Calculated properties

When Co2PdNi in Cmmm is calculated with MACE-MPA-0 (machine-learned potential), the cell volume (Z = 2) is 97.94 Å³ and the volume per atom is 12.24 Å³.

When B2 VRu in Pm-3m is calculated with r²SCAN, the cell volume (Z = 1) is 26.62 Å³.

When HfSi7 in Fm-3m is calculated with r2SCAN+SOC, the cell volume is 471.9 Å³, the number of atoms in the cell is 32 and the volume per atom is 14.75 Å³.

When Mo3Pt in Pm-3m, no. 221 is calculated with r²SCAN, the cell volume (Z = 1) is 61.70 Å³.

When NaNp5S8 in I-4, no. 82 is calculated with r²SCAN, the cell volume is 619.6 Å³ and the number of atoms in the cell is 28.

We ran GGA-PBEsol on Y2AuPd in Fm-3m and found that its cell volume is 345.7 Å³ and its number of atoms in the cell is 16.

When MgGaAl in I4mm, no. 107 is calculated with r²SCAN, the cell volume is 108.4 Å³, the number of atoms in the cell is 6 and the volume per atom is 18.07 Å³.

When Zr2Si3C2Ge3 in R3m, no. 160 is calculated with GGA-PBE, the cell volume (hexagonal axes) is 531.0 Å³, the number of atoms in the cell is 30 and the volume per atom is 17.70 Å³.

When LaLuAg2O6 in R32, no. 155 is calculated with SevenNet-l3i5 (machine-learned potential), the cell volume (hexagonal axes) is 397.4 Å³ and the number of atoms in the cell is 30.

When SrIn2TiF8 in P2/m, no. 10 is calculated with r2SCAN+U+rVV10, the cell volume is 201.8 Å³ and the number of atoms in the cell is 12.

We ran MACE-MPA-0 (machine-learned potential) on TiFeIrGa in F-43m, no. 216 and found that its cell volume is 217.5 Å³ and its number of formula units Z is 4.

When Sc3Ga2N5 in Immm, no. 71 is calculated with PET-OMat-S (machine-learned potential), the cell volume (20 atoms) is 217.4 Å³ and the volume per atom is 10.87 Å³.

We ran SevenNet-0 (machine-learned potential) on Zn4ScAlO7 in P6_3/mmc, no. 194 and found that its cell volume is 305.6 Å³, its number of atoms in the cell is 26 and its volume per atom is 11.75 Å³.

When RbScTe2 in R-3m is calculated with AM05, the cell volume (hexagonal axes) is 401.6 Å³ and the number of atoms in the cell is 12.

We ran r²SCAN on Ca2Pd2Zn in C2/m, no. 12 and found that its cell volume (10 atoms) is 212.1 Å³.

When BN (boron nitride) in Fmm2, no. 42 is calculated with r2SCAN+rVV10, the cell volume is 71.28 Å³, the number of atoms in the cell is 8 and the volume per atom is 8.910 Å³.